Computed values

r2SCANh gives orthorhombic LiCuMg28Al2O32 (space group No. 65) a unit cell volume (Z = 2) of 1170 Å³.
DFT (r2SCAN) gives trigonal lanthanum lutetium oxide (space group No. 156) a unit cell volume of 73.02 Å³ and a number of atoms in the cell of 5.